DFT results

Calculations on HfZr3C2 (R-3m) with r2SCAN+rVV10 yield a unit-cell volume (hexagonal axes) of 614.5 Å³ and a number of atoms in the cell of 36.
With r²SCAN, we obtain for spinel cadmium indate (Fd-3m) a unit cell volume of 778.9 Å³, a number of formula units Z of 8 and a volume per atom of 13.91 Å³.
With LDA, we obtain for ZrSnSe<sub>4</sub> (C2/m) a cell volume (12 atoms) of 290.5 Å³ and a volume per atom of 24.21 Å³.
With PET-OMAD-S (machine-learned potential), we obtain for 2H-CuInO2 (P63/mmc) a unit cell volume of 109.2 Å³, a number of atoms in the cell of 8 and a volume per atom of 13.65 Å³.
Calculations on La<sub>6</sub>CP<sub>2</sub>Se<sub>3</sub> (C2/m) with r2SCAN+rVV10 yield a volume of the conventional unit cell (Z = 2) of 643.9 Å³.
With HISS, we obtain for YIrFeB<sub>2</sub> (I-4m2) a unit-cell volume of 134.0 Å³ and a number of atoms in the cell of 10.
With r²SCAN, we obtain for TiVAs<sub>2</sub> (P-3m1) a cell volume V of 69.04 Å³, a number of atoms in the cell of 4 and a volume per atom of 17.26 Å³.
With r²SCAN, we obtain for Mg14AlBi (P-6m2, no. 187) a unit cell volume (16 atoms) of 360.0 Å³.
Calculations on CaAl<sub>2</sub>Si<sub>2</sub> (P-3m1) with r²SCAN yield a cell volume of 105.2 Å³ and a number of atoms in the cell of 5.
Calculations on Mo5NiP2 (C2) with r2SCAN+rVV10 yield a cell volume V of 434.9 Å³ and a number of formula units Z of 4.
With r2SCAN+rVV10, we obtain for Li3(TeO3)(OH) (P-3m1) a volume of the unit cell (18 atoms) of 256.1 Å³.
With r²SCAN, we obtain for La<sub>8</sub>CoSn<sub>2</sub> (C2/m) a volume of the conventional unit cell (Z = 2) of 682.2 Å³.
With HSE06+D3, we obtain for AgSbTe<sub>3</sub> (C2) a cell volume (40 atoms) of 1127 Å³ and a volume per atom of 28.17 Å³.
With r²SCAN, we obtain for Ca2Rh2H5 (P4/mmm) a cell volume V (Z = 1) of 93.15 Å³.
Calculations on LiCaSbO4 (P2/m) with r²SCAN yield a volume of the unit cell of 89.88 Å³, a number of atoms in the cell of 7 and a volume per atom of 12.84 Å³.
With r²SCAN, we obtain for Au4Ge4Bi3Sb (P3m1) a unit-cell volume (Z = 1) of 277.6 Å³.
With r²SCAN, we obtain for Ca<sub>2</sub>Ag<sub>2</sub>Si (C2/c) a unit cell volume (Z = 4) of 447.4 Å³.
With PBEsol, we obtain for SnSi<sub>2</sub>O<sub>6</sub> (C2) a cell volume (18 atoms) of 254.7 Å³ and a volume per atom of 14.15 Å³.
With HSE06, we obtain for ZnCdSn3O8 (Cm) a cell volume of 339.2 Å³ and a number of atoms in the cell of 26.
With r²SCAN, we obtain for Ta2Nb3VN6 (P-6m2) a conventional cell volume of 123.8 Å³ and a number of atoms in the cell of 12.
Calculations on In3Al2NAs4 (R3m) with PBEsol yield a unit cell volume (hexagonal axes, 30 atoms) of 700.2 Å³.
Calculations on YAlSn (P-6m2) with PET-OMat-S (machine-learned potential) yield a unit cell volume (3 atoms) of 71.98 Å³.
Calculations on Rb<sub>2</sub>GeH<sub>5</sub>F (I4mm) with PET-MAD-S 1.6 (machine-learned potential) yield a conventional cell volume (18 atoms) of 292.6 Å³ and a volume per atom of 16.25 Å³.
With PBEsol, we obtain for Mn<sub>3</sub>Ta<sub>5</sub> (P4/mmm) a volume of the conventional unit cell (8 atoms) of 118.9 Å³.
With r2SCAN+U, we obtain for La<sub>3</sub>Mn<sub>2</sub>Sb<sub>3</sub>O<sub>14</sub> (R-3m) a volume of the conventional unit cell (hexagonal axes) of 883.1 Å³, a number of atoms in the cell of 66 and a volume per atom of 13.38 Å³.
Calculations on InAlN<sub>2</sub> (Cm) with PET-OMat-S (machine-learned potential) yield a cell volume of 316.3 Å³ and a number of formula units Z of 6.
Calculations on TaRu<sub>2</sub> (P6<sub>3</sub>/mmc) with PET-OMat-S (machine-learned potential) yield a conventional cell volume (6 atoms) of 91.79 Å³.
With r²SCAN, we obtain for Y<sub>3</sub>Si (Pnma) a unit cell volume of 449.1 Å³ and a number of atoms in the cell of 16.
Calculations on SPF3 (Pnma) with rev-vdW-DF2 yield a cell volume of 385.0 Å³, a number of formula units Z of 4 and a volume per atom of 19.25 Å³.
With BEEF-vdW, we obtain for PtN<sub>2</sub>O<sub>2</sub> (R-3m) a conventional cell volume (hexagonal axes) of 225.8 Å³ and a number of atoms in the cell of 15.
With PBEsol, we obtain for Ti<sub>2</sub>W<sub>2</sub>C<sub>3</sub> (I4/mmm) a volume of the conventional unit cell (Z = 2) of 158.1 Å³.
With r²SCAN, we obtain for TiPd<sub>4</sub> (I4/m) a conventional cell volume (Z = 2) of 149.1 Å³ and a volume per atom of 14.91 Å³.